Calculated properties

At the r2SCAN level, Ti9Ge2N8 in P-3m1 shows a unit cell volume of 201.8 Å³ and a number of atoms in the cell of 19.
According to LDA, La2GeBr2 in R-3m, rhombohedral has a unit cell volume (hexagonal axes, 15 atoms) of 473.4 Å³.